Computed values

## 2-micrometre layer of GaP containing 1 × 10¹⁵ dopant atoms per cubic centimetre
VASP (mBJ) results
remark: an upper limit
log10 of the tunneling current density at breakdown: -20 A/cm²